PdGe<sub>2</sub>(110) (Fm-3m, cubic) (outermost layer PdGe<sub>2</sub>, subsurface PdGe<sub>2</sub>) was studied in r²SCAN, where its surface energy γ equals 0.77 J/m2.
Within r²SCAN shifted to the HSE06 gap, Ba2RhTaO6 (P63/mmc) is found to have an energy at which direct absorption first reaches 1 per micrometre of 3.85 eV, a theoretical absorption onset relative to the band gap of 0.17 eV, an energy at which direct absorption first reaches 10 per micrometre of 4.40 eV, an optical absorption coefficient for vertical transitions at a wavelength of 589 nm of 0.00 per μm and an ideal solar conversion efficiency of a 0.5 micron thick PV cell without phonon-assisted absorption of 0.2 %.
Within r²SCAN+rVV10, C<sub>26</sub>H<sub>22</sub>Ag<sub>2</sub>F<sub>14</sub>O<sub>4</sub>S<sub>2</sub> (P-1, triclinic) is found to have a layer thickness d (between outermost atomic centres) of 13.64 angstrom, an interlayer distance in the bulk crystal of 13.02 angstrom and a distance of closest approach between atoms of different layers of 2.36 angstrom.
Sr on Zn's site in SrZnO2 (Pnma) (in the growth that favours it most) was studied in r²SCAN with HSE06 band edges (remark: further charges may be stable), where its formation energy ΔE<sub>f</sub> with the Fermi level at the center of the bandgap equals 1.58 eV.